| Formula | Space group | Functional | Result |
|---|---|---|---|
| Sc3GaAl | Cmcm | r2SCAN meta-GGA | Al quadrupolar coupling constant CQ (absolute value) 1.69 MHz; position of the highest-frequency peak in the aluminum NQR spectrum 0.507 MHz |
| NaTl3Th2Te6 | C2/m | r2SCAN+rVV10 | Th quadrupolar coupling constant CQ (absolute value) 111 MHz; position of the highest-frequency peak in the thorium NQR spectrum 32.6 MHz |
| Fe6CN | R-3 | r2SCAN meta-GGA | N quadrupolar coupling constant CQ (absolute value) 0.379 MHz; position of the highest-frequency peak in the nitrogen NQR spectrum 0.284 MHz |
| ZnGe(SO4)3 | R3c | r2SCAN meta-GGA | Ge quadrupolar coupling constant CQ (absolute value) 4.46 MHz; position of the highest-frequency peak in the germanium NQR spectrum 0.743 MHz; main component Vzz of the EFG tensor at S -4.32 ×10²¹ V/m²; asymmetry parameter η of the S EFG tensor 0.32; S quadrupolar coupling constant CQ (absolute value) 7.25 MHz; position of the highest-frequency peak in the sulfur NQR spectrum 3.69 MHz |
| LaY2MgN | P4/mmm | r2SCAN meta-GGA | N quadrupolar coupling constant CQ (absolute value) 0.429 MHz; position of the highest-frequency peak in the nitrogen NQR spectrum 0.322 MHz |
| Ba2LaF8 | I4/mmm | r2SCAN meta-GGA | La quadrupolar coupling constant CQ (absolute value) 23.8 MHz; position of the highest-frequency peak in the lanthanum NQR spectrum 5.04 MHz |
| La2Ni2Ru | C2/c | r2SCAN meta-GGA | Ni quadrupolar coupling constant CQ (absolute value) 13.8 MHz; position of the highest-frequency peak in the nickel NQR spectrum 7.57 MHz; main component Vzz of the EFG tensor at Ru 8.22 ×10²¹ V/m²; asymmetry parameter η of the Ru EFG tensor 0.83; Ru quadrupolar coupling constant CQ (absolute value) 91.5 MHz; position of the highest-frequency peak in the ruthenium NQR spectrum 24.9 MHz |
| ZrHI3 | Ima2 | r2SCAN+rVV10 | H quadrupolar coupling constant CQ (absolute value) 0.069 MHz; position of the highest-frequency peak in the hydrogen NQR spectrum 0.054 MHz |
| TiVGaC | P-3m1 | r2SCAN meta-GGA | V quadrupolar coupling constant CQ (absolute value) 0.347 MHz; position of the highest-frequency peak in the vanadium NQR spectrum 0.074 MHz; main component Vzz of the EFG tensor at Ga -14.3 ×10²¹ V/m²; asymmetry parameter η of the Ga EFG tensor 0.00; Ga quadrupolar coupling constant CQ (absolute value) 59.1 MHz; position of the highest-frequency peak in the gallium NQR spectrum 29.6 MHz |
| BaMgAu2Sn | I-4m2 | r2SCAN meta-GGA | Mg quadrupolar coupling constant CQ (absolute value) 4.80 MHz; position of the highest-frequency peak in the magnesium NQR spectrum 1.44 MHz; main component Vzz of the EFG tensor at Sn -1.92 ×10²¹ V/m²; asymmetry parameter η of the Sn EFG tensor 0.00 |
| HfTaRu2 | P4/mmm | r2SCAN meta-GGA | Ta quadrupolar coupling constant CQ (absolute value) 32.9 MHz; position of the highest-frequency peak in the tantalum NQR spectrum 7.06 MHz; main component Vzz of the EFG tensor at Ru 0.75 ×10²¹ V/m²; asymmetry parameter η of the Ru EFG tensor 0.00; Ru quadrupolar coupling constant CQ (absolute value) 8.34 MHz; position of the highest-frequency peak in the ruthenium NQR spectrum 2.50 MHz |
| CsPdAlF6 | Pnma | r2SCAN meta-GGA | Al quadrupolar coupling constant CQ (absolute value) 4.44 MHz; position of the highest-frequency peak in the aluminum NQR spectrum 1.33 MHz |
| Zn(C2NF3)2(AsF6)2 | P21/c | r2SCAN+rVV10 | As quadrupolar coupling constant CQ (absolute value) 31.9 MHz; position of the highest-frequency peak in the arsenic NQR spectrum 16.4 MHz; main component Vzz of the EFG tensor at N -5.58 ×10²¹ V/m²; asymmetry parameter η of the N EFG tensor 0.06; N quadrupolar coupling constant CQ (absolute value) 2.76 MHz; position of the highest-frequency peak in the nitrogen NQR spectrum 2.11 MHz |
| Hg2AlSbCl4 | Pbcn | r2SCAN+rVV10 | Sb quadrupolar coupling constant CQ (absolute value) 43.3 MHz; position of the highest-frequency peak in the antimony NQR spectrum 12.1 MHz |
| K4CuZn3F12 | I4/mmm | r2SCAN+U | Cu quadrupolar coupling constant CQ (absolute value) 161 MHz; position of the highest-frequency peak in the copper NQR spectrum 80.7 MHz |
| Ba2Ag4GeSb3 | P-4m2 | r2SCAN+rVV10 | Ge quadrupolar coupling constant CQ (absolute value) 87.6 MHz; position of the highest-frequency peak in the germanium NQR spectrum 14.6 MHz |